Computed values

With r2SCAN+U, we obtain for BiMnO3 (Pnma) (remark: without scattering by spins) a κph,a (300 K, r2SCAN+U BTE) of 1.87 W/(m·K), a lattice thermal conductivity along the b axis at 300 K (BTE, r2SCAN+U) of 2.56 W/(m·K), a lattice thermal conductivity along the c axis at 300 K (BTE, r2SCAN+U) of 1.59 W/(m·K), a lattice thermal conductivity along the most conductive direction at 300 K (BTE, r2SCAN+U) of 2.56 W/(m·K) and a κl,avg (300 K, isotopically pure, BTE, r²SCAN+U) of 2.01 W/(m·K).